When Bi₂NiS₅ [R3̄m] is calculated with r2SCAN+rVV10, the formation energy from the elements is -0.19 eV per atom. When the (110) surface of AgIn4 [I4/mmm] (7.0 Å film) is calculated with WC, the workfunction is 3.95 eV. When Pb2HgS2Te [Cm] is calculated with PET-MAD-S 1.6 (machine-learned potential), the lowest optical-branch frequency at the BZ center (negative for an imaginary mode) is 27.57 cm⁻¹. When a (010)-oriented surface of monoclinic cesium bisulfate (outermost layer half a plane of O, subsurface O, from the bulk band edges) is calculated with r²SCAN, the surface ionization potential (IP) is 7.41 eV. We ran HSE on Mg₂ScCu₃ [P4/mmm] (on the lattice of Mg2ScPd3) and found that its lowest optical-branch frequency at the BZ center (negative for an imaginary mode) is 91.17 cm⁻¹. We ran r²SCAN on Sc₂Zr₈O₁₉ [P4̄m2] (remark: signs depend on the cell's orientation) and found that its piezoelectric stress constant (e15) is -0.82 C/m² and its piezoelectric stress constant (e31) is 0.03 C/m². We ran r²SCAN on Ti₃Mn₂Pt [P4/mmm] and found that its Vzz at the Mn nucleus is 1.95 ×10²¹ V/m², its electric field gradient asymmetry η at the manganese nucleus is 0.00, its magnitude of the Mn quadrupole coupling constant is 15.5 MHz and its highest-frequency Mn NQR line is 4.66 MHz. We ran r²SCAN on La₁₂MgCu₅ [Immm] and found that its La 5d electron count per atom (filled states) is 2.3, its EF-referenced center of mass of the occupied La 5d partial DOS is -1.23 eV, its La 4f electron count per atom (filled states) is 0.1, its EF-referenced center of mass of the occupied La 4f partial DOS is -1.08 eV, its Cu 3d electron count per atom (filled states) is 9.6 and its EF-referenced center of mass of the occupied Cu 3d partial DOS is -3.35 eV. We ran r²SCAN on BaAl(PO₄)₂ [P3̄m1] and found that its volume scaling exponent of the magnetic moment is 0.15 and its bulk modulus is 73.8 GPa. When Cu₅Au₃Te [Cmcm] is calculated with r²SCAN, the volume per atom is 16.1 A^3/atom. When Cu3In [I4/mmm] (on the lattice of Cu3Al) is calculated with GGA-PBEsol, the density of states within about 0.2 eV of the Fermi energy is 0.277 states/eV per atom and the mean Fermi velocity ⟨vF⟩ is 11.54 10⁵ m/s. When P6̄m2 WC(112̄0)/Pnma SrCO₃(001), coincidence cell 3 is calculated with r2SCAN+rVV10, the shortest distance across the interface is 2.22 Å and the interface dipole is 4.12 eV.